- fcc elemental tin: PET-OMat-S (machine-learned potential) unit cell volume (4 atoms) 112.0 Å³
- K$_2$AgPtO$_4$ (space group No. 65): r²SCAN unit cell volume 233.9 Å³, number of formula units Z 2
- VTaGe$_2$Si$_2$ (space group No. 5): PBE unit cell volume (Z = 2) 178.6 Å³, volume per atom 14.88 Å³
- CuFeGaO$_4$ (space group No. 15): r²SCAN unit-cell volume (28 atoms) 291.2 Å³
- orthorhombic SiSe2 (space group Ibam): OFR2 unit cell volume (12 atoms) 341.2 Å³, volume per atom 28.43 Å³
- Sc$_2$Pd (space group No. 140): PBE unit cell volume (Z = 4) 251.4 Å³
- copper monoxide (space group No. 131): BEEF-vdW cell volume (Z = 2) 45.95 Å³, volume per atom 11.49 Å³
- Ge$_2$SbSe$_2$I$_3$ (space group No. 63): rev-vdW-DF2 volume of the conventional unit cell (32 atoms) 955.0 Å³, volume per atom 29.84 Å³
- Y$_4$Zr$_2$CN$_5$ (space group No. 12): HSE06 volume of the conventional unit cell 330.7 Å³, number of atoms in the cell 24
- TiCo$_3$Zn$_2$ (space group No. 123): HSEsol conventional cell volume (Z = 1) 68.93 Å³
- Na2ZnSe2 (space group Ibam): MACE-MPA-0 (machine-learned potential) volume of the unit cell (20 atoms) 490.5 Å³
- ZrAgIn (space group F-43m): r²SCAN unit cell volume 271.0 Å³, number of formula units Z 4